Computed values

- cubic ZnAuMgY [No. 216]: r2SCAN meta-GGA imaginary part of the interband dielectric function at 0.5 eV 56, imaginary part of the interband dielectric function at 0.75 eV 43, imaginary part of the interband dielectric function at 1 eV 30, imaginary part of the interband dielectric function at 1.25 eV 24, imaginary part of the interband dielectric function at 1.5 eV 17, imaginary part of the interband dielectric function at 2 eV 9.1
- SrCa3Au2 [Pmc21]: r2SCAN meta-GGA imaginary part of the interband dielectric function at 3 eV 2.4, imaginary part of the interband dielectric function at 5 eV 5.0
- rhombohedral Pt2PdSc4 [No. 166]: r2SCAN meta-GGA imaginary part of the interband dielectric function at 3 eV 6.6, imaginary part of the interband dielectric function at 5 eV 11
- MnPd4PtAs [P4/mmm]: r2SCAN meta-GGA imaginary part of the interband dielectric function at 3 eV 12, imaginary part of the interband dielectric function at 5 eV 5.5